Computed values

tetragonal Mg₂Sr (I4₁/amd) | PBEsol | calculated Eg: 0.00 eV